Computed values

Calculations on MgSeO3 (magnesium selenite) (No. 148) with rev-vdW-DF2 yield a volume of 13.2 Å³ per atom.